formula & symmetry & functional & result \\
\hline
Li2LaTa2O7 & I4/mmm & r2SCAN & principal EFG component V$_{zz}$ at the Li site 0.25 ×10²¹ V/m²; quadrupole asymmetry parameter for lithium 0.00; Li quadrupolar coupling constant C$_{Q}$ (absolute value) 0.241 MHz; position of the highest-frequency peak in the lithium NQR spectrum 0.121 MHz; principal EFG component V$_{zz}$ at the La site -0.75 ×10²¹ V/m²; quadrupole asymmetry parameter for lanthanum 0.00 \\
CsPbScTe$_{3}$ & P2$_{1}$/m & r2SCAN+rVV10 & principal EFG component V$_{zz}$ at the Cs site -6.31 ×10²¹ V/m²; quadrupole asymmetry parameter for cesium 0.14; Cs quadrupolar coupling constant C$_{Q}$ (absolute value) 0.523 MHz; position of the highest-frequency peak in the cesium NQR spectrum 0.112 MHz; principal EFG component V$_{zz}$ at the Pb site -8.19 ×10²¹ V/m²; quadrupole asymmetry parameter for lead 0.37 \\
K$_{2}$SrF$_{6}$ & P$\bar{1}$ & r2SCAN & principal EFG component V$_{zz}$ at the K site -0.98 ×10²¹ V/m²; quadrupole asymmetry parameter for potassium 0.24; K quadrupolar coupling constant C$_{Q}$ (absolute value) 1.42 MHz; position of the highest-frequency peak in the potassium NQR spectrum 0.718 MHz; principal EFG component V$_{zz}$ at the Sr site 7.76 ×10²¹ V/m²; quadrupole asymmetry parameter for strontium 0.49 \\
CaZrBi & P4/nmm & r2SCAN+rVV10 & principal EFG component V$_{zz}$ at the Ca site -1.58 ×10²¹ V/m²; quadrupole asymmetry parameter for calcium 0.00; Ca quadrupolar coupling constant C$_{Q}$ (absolute value) 1.56 MHz; position of the highest-frequency peak in the calcium NQR spectrum 0.335 MHz; principal EFG component V$_{zz}$ at the Zr site 3.64 ×10²¹ V/m²; quadrupole asymmetry parameter for zirconium 0.00 \\
LuZn$_{3}$ & Pnma & r2SCAN & principal EFG component V$_{zz}$ at the Lu site 5.64 ×10²¹ V/m²; quadrupole asymmetry parameter for lutetium 0.06; Lu quadrupolar coupling constant C$_{Q}$ (absolute value) 476 MHz; position of the highest-frequency peak in the lutetium NQR spectrum 102 MHz \\
Ca$_{8}$RhBi$_{2}$ & C2/m & r2SCAN & principal EFG component V$_{zz}$ at the Rh site -1.25 ×10²¹ V/m²; quadrupole asymmetry parameter for rhodium 0.03; principal EFG component V$_{zz}$ at the Bi site 11.4 ×10²¹ V/m²; quadrupole asymmetry parameter for bismuth 0.06; Bi quadrupolar coupling constant C$_{Q}$ (absolute value) 116 MHz; position of the highest-frequency peak in the bismuth NQR spectrum 19.4 MHz \\
MgV$_{4}$O$_{10}$ & P$\bar{1}$ & r2SCAN+U & principal EFG component V$_{zz}$ at the Mg site 0.85 ×10²¹ V/m²; quadrupole asymmetry parameter for magnesium 0.59; Mg quadrupolar coupling constant C$_{Q}$ (absolute value) 4.11 MHz; position of the highest-frequency peak in the magnesium NQR spectrum 1.16 MHz \\
Sr3VN3 & Cmcm & r2SCAN & principal EFG component V$_{zz}$ at the V site 13.1 ×10²¹ V/m²; quadrupole asymmetry parameter for vanadium 0.53; V quadrupolar coupling constant C$_{Q}$ (absolute value) 16.4 MHz; position of the highest-frequency peak in the vanadium NQR spectrum 3.42 MHz \\